K2FeF5·H2O (C2/c) | r²SCAN+U | mean Bader basin volume (K) 19.4 Å³ | mean Bader basin volume (Fe) 7.2 Å³ | mean Bader basin volume (O) 17.7 Å³ | mean Bader basin volume (H) 1.5 Å³ | mean Bader basin volume (F) 16.3 Å³
CoGe2Sm2 (C2/m) | DFT-r2SCAN | mean Bader basin volume (Sm) 20.2 Å³ | mean Bader basin volume (Co) 15.9 Å³ | mean Bader basin volume (Ge) 24.2 Å³
CeCl4Ra (C2/c) | r²SCAN+U | mean Bader basin volume (Ra) 30.9 Å³ | mean Bader basin volume (Ce) 21.7 Å³ | mean Bader basin volume (Cl) 32.1 Å³
C11H15NO4 (P2_1) | r²SCAN+rVV10 | mean Bader basin volume (C) 9.2 Å³ | mean Bader basin volume (H) 5.5 Å³ | mean Bader basin volume (O) 16.2 Å³ | mean Bader basin volume (N) 10.6 Å³
Co6Nb5Ta2 (R-3m) | DFT-r2SCAN | mean Bader basin volume (Ta) 15.7 Å³ | mean Bader basin volume (Nb) 15.0 Å³ | mean Bader basin volume (Co) 13.4 Å³
GdAuPb (F-43m) | DFT-r2SCAN | mean Bader basin volume (Gd) 19.3 Å³ | mean Bader basin volume (Au) 28.8 Å³ | mean Bader basin volume (Pb) 31.9 Å³
CaCuAlGe2 (I-4m2) | DFT-r2SCAN | mean Bader basin volume (Ca) 14.0 Å³ | mean Bader basin volume (Cu) 16.0 Å³ | mean Bader basin volume (Al) 8.5 Å³ | mean Bader basin volume (Ge) 26.9 Å³
CaNaNbO4 (Cmcm) | DFT-r2SCAN | mean Bader basin volume (Na) 9.0 Å³ | mean Bader basin volume (Ca) 12.1 Å³ | mean Bader basin volume (Nb) 11.8 Å³ | mean Bader basin volume (O) 18.1 Å³
AgBe4O7Sb (P6_3mc) | DFT-r2SCAN | mean Bader basin volume (Ag) 16.0 Å³ | mean Bader basin volume (Be) 1.4 Å³ | mean Bader basin volume (Sb) 8.5 Å³ | mean Bader basin volume (O) 12.1 Å³
Ge3Ni4Sr2Zn (P-4m2) | DFT-r2SCAN | mean Bader basin volume (Sr) 17.1 Å³ | mean Bader basin volume (Ni) 15.8 Å³ | mean Bader basin volume (Zn) 15.4 Å³ | mean Bader basin volume (Ge) 19.7 Å³
AlNb2Sc (P4/mmm) | DFT-r2SCAN | mean Bader basin volume (Sc) 11.1 Å³ | mean Bader basin volume (Nb) 21.1 Å³ | mean Bader basin volume (Al) 20.2 Å³
CSeTi2 (P6_3/mmc) | DFT-r2SCAN | mean Bader basin volume (Ti) 9.0 Å³ | mean Bader basin volume (C) 14.0 Å³ | mean Bader basin volume (Se) 21.6 Å³